At the HSE06 level, Co4AmO8 (C2/m) shows a calculated band gap of 0.7 eV.